DFT results

We ran r2SCAN+rVV10 on C22H24Cl2N2O4 in P-1, triclinic and found that its unit-cell volume (Z = 1) is 521.1 Å³ and its volume per atom is 9.650 Å³.